{"formula": "Ni5 Pd12 Pt1", "sg": "C2/m", "xc": "DFT-r2SCAN", "average volume per atom [Å³/atom]": 14.0}